Simulation summary

crystal & space group & system & method & remark & result & experiment \\
\hline
TlPd$_3$O$_4$ & Fm$\bar{3}$m & - & r2SCAN & - & c$_v$ at 298 K 0.263 J g⁻¹ K⁻¹ & - \\
InTe & R3m & Te vacancy, site 3a at 0 0 0.49 & DD-RSH-CAM & - & E(0/−) - E$_{VBM}$ 0.71 eV; E$_{CBM}$ - E(0/−) 0.54 eV; E(−/2−) - E$_{VBM}$ 0.88 eV; E$_{CBM}$ - E(−/2−) 0.36 eV & - \\
Sm$_2$(CN$_2$)$_3$ & C2/m & - & Boltzmann equation in the hybrid HSE06 & - & proportion of lattice thermal conductivity due to interband phonon tunnelling at 300 K (Boltzmann transport, HSE06) 2.87 %; lattice thermal conductivity anisotropy ratio κ$_{max}$/κ$_{min}$ at 300 K (BTE, HSE06) 2.05; HSE06-BTE phonon thermal conductivity at 300 K, minimised over all directions 5.27 W/m·K; mean relative phonon linewidth at 300 K (BTE, HSE06) 1.94 %; direction-averaged lattice thermal conductivity κ$_{lat}$ at 300 K from the HSE06 phonon BTE 7.52 W/m·K; HSE06 mean lattice thermal conductivity κ$_{lat}$ at 300 K including boundary scattering in 20 nm grains 3.04 W/m·K & - \\
MnFeAl & I4mm & - & r2SCAN & - & electric field gradient V$_{zz}$ at Mn -0.73 ×10²¹ V/m²; Mn-site field-gradient asymmetry parameter 0.00; magnitude of C$_Q$(Mn) 5.84 MHz; highest nuclear quadrupole resonance frequency of manganese 1.75 MHz; electric field gradient V$_{zz}$ at Fe 2.18 ×10²¹ V/m²; Fe-site field-gradient asymmetry parameter 0.00 & - \\
TaPd$_2$ & Cmcm & -0.8% (001) biaxial strain & HSE06 & - & lowest ω$_{opt}$(Γ) (< 0 if imaginary) 126.2 cm-1 & - \\
PdRuTe$_4$ & P2$_1$/c & - & r2SCAN & - & ⟨V$_{Bader}$⟩(Pd) 18.8 Å³; ⟨V$_{Bader}$⟩(Ru) 17.8 Å³; ⟨V$_{Bader}$⟩(Te) 26.2 Å³ & - \\
SiC (carborundum) & Cmmm & 2 GPa & r2SCAN+D3(BJ) & - & a-axis length 3.742 Å; b 9.609 Å; lattice constant c 3.129 Å; mass density 2.367 g/cm3; mean nearest-neighbour (NN) spacing 1.616 Å; shortest C nearest-neighbour distance 1.368 Å & SiC (4-layer polytype, P63mc) at ambient pressure: density = 3.2 g/cm³ (ceramic, sintered, mixed 4H/6H, powder with 1.69 wt% O) \\
Sn$_2$O$_3$ (ditin trioxide) & R$\bar{3}$ & - & LDA & doubtful: it relaxed to a cell whose proportions differ from the given one's by over 8% & cell volume per atom 16.1 Å3/atom & - \\
CsPbSbBr$_6$ & P312 & - & HSE06 & - & theoretical energy band gap 3.51 eV & - \\
Sr$_2$RhPt & Amm2 & - & r2SCAN & - & cell volume per atom 27.7 Å3/atom & - \\
Y$_2$ScInN & P4/mmm & - & PBEsol & - & electronic density of states near the Fermi level (within about 0.4 eV) 0.467 states/eV per atom & - \\
Os$_2$HfSi & Fm$\bar{3}$m & temperature: 900, bands: hse06, carriers: holes, doping: 19 & AMSET without the carriers' screening of phonons (r2SCAN's bands fitted to HSE06's, with spin-orbit coupling) & - & AMSET thermopower at 900 K for 10¹⁹ cm⁻³ hole doping 295 uV/K & - \\
Ba$_2$MgIn$_7$ & P$\bar{4}$m2 & - & r2SCAN & - & ε$_2$^inter(3 eV) 14; ε$_2$^inter(5 eV) 4.1 & - \\
NiAuAs$_2$ & P$\bar{3}$m1 & - & r2SCAN & - & hyperbolic bandwidth 0.00 eV; mean imaginary part of the interband dielectric function from 800 to 2500 nm 43 & - \\
Ti$_5$MoFe$_4$ & P4/mmm & - & r2SCAN & - & (ρλ)_max (worst transport axis) 34.5 ×10⁻¹⁶ Ω m² & - \\
ZrPdSn & Pnma & - & r2SCAN & - & nearest-neighbour bond length d(Pd–Sn) 2.68 Å; nearest-neighbour bond length d(Zr–Sn) 2.94 Å & - \\
ordered AuInSe$_{0.5}$S$_{1.5}$ & C2 & - & HSE06 & - & theoretical energy band gap 1.67 eV & - \\
Li4Fe2WTeO12 & P1 & - & r2SCAN+U & - & largest magnetic moment from the spin density integrated over an atomic sphere 3.36 Bohr magnetons & - \\
ordered Cd$_{0.8}$Zn$_{0.2}$Se & R3m & In replacing Cd (In$_{\mathrm{Cd}}$), 3a site (0, 0, 0.4), most favorable growth conditions for the defect & r2SCAN+rVV10 with HSE06 band edges & - & formation energy at the VBM for charge state +1 -1.22 eV; formation energy at the VBM for charge state 0 0.34 eV & - \\
ScTaSi2O8 & I-4m2 & - & r2SCAN & - & cohesive energy with SOC 6.84 eV/atom & - \\
B$_3$S$_3$Cl$_3$ (41$\bar{5}$0) surface & P6$_3$/m & - & r2SCAN+rVV10 & - & surface formation energy 0.11 J/m^2 & - \\
Bi$_2$MgInO$_6$ & R3 & - & r2SCAN & - & ΔE$_{hull}$ 85 meV/atom; cohesive energy E$_c$ 4.20 eV/atom; mass density 8.04 g/cm3; heat of formation with spin-orbit effects included -1.534 eV/atom & - \\
ordered Ge$_{0.75}$Si$_{0.25}$ & P2$_1$/m & -2% (001) biaxial strain & GFN1-xTB (tight binding) & - & lowest ω$_{opt}$(Γ) (< 0 if imaginary) 43.81 cm-1 & - \\
ZrNi$_2$Ge$_3$ (0 0 1) surface & I4/mmm & slab thickness = 11.9 Å & PBEsol & - & electronic density of states near the Fermi level (within about 0.2 eV) 0.651 states/eV per atom & - \\
NaHgPbSb & F$\bar{4}$3m & - & RPA@r2SCAN & - & ΔH$_f$ -0.21 eV/atom & - \\
Ga$_2$AlAsSeS$_2$ & Cm & - & HSE06 & - & average bond length from Se to its 2 closest atoms 2.321 Å; average bond length from S to its 2 closest atoms 2.332 Å & - \\
K$_2$NaBi & P6$_3$/mmc & - & PBEsol & - & ΔH$_f$ -0.40 eV/atom & - \\
CoPd$_8$ & I4/mmm & - & r2SCAN & metallic, and in good metals electrons carry most of the heat & electronic contribution to the thermal conductivity (WF law, PBEsol, 300 K) 130 W/m·K; Pugh's ratio B/G 2.81; longitudinal wave speed c$_L$ 4.84 km/s; transverse elastic wave velocity v$_t$ 2.38 km/s; mean sound velocity v$_m$ 2.67 km/s; Debye temp. 325 K; minimum lattice thermal conductivity κ$_{min}$ 0.89 W/m·K & - \\
NaBaP & P$\bar{6}$2m & absolute temperature 300 K & r2SCAN+rVV10 & - & frequency below which phonons contribute 50% of κ$_L$ 43 cm-1; frequency below which phonons contribute 90% of κ$_L$ 133 cm-1 & - \\
rutile vanadium(IV) oxide (1 0 0) surface & P4$_2$/mnm & slab thickness = 9.1 Å & PBEsol+U & - & total magnetic moment per atom 0.33 μ_B/atom & - \\
Sr2ScSbO6 & P21/c & holes & HSE06 + spin-orbit coupling & - & thermoelectric power at 600 K and a carrier density of 1e+18 cm⁻³ 814 uV/K; thermoelectric power at 600 K and a carrier density of 1e+19 cm⁻³ 616 uV/K; thermoelectric power at 600 K and a carrier density of 1e+20 cm⁻³ 418 uV/K; thermoelectric power at 600 K and a carrier density of 1e+21 cm⁻³ 222 uV/K & - \\
Bi$_2$Te$_3$ (dibismuth tritelluride) & Fmm2 & - & r2SCAN+rVV10 & - & electron effective mass along the a axis 0.099 mₑ; m$_e$* along c 0.11 mₑ; electron effective mass along b 0.44 mₑ & Bi2Te3 (R-3m): electron mass = 0.06 m_e (in the basal plane, cyclotron mass, B parallel to c); Bi2Te3 (tetradymite, R-3m): electron mass = 0.58 m_e (density-of-states) \\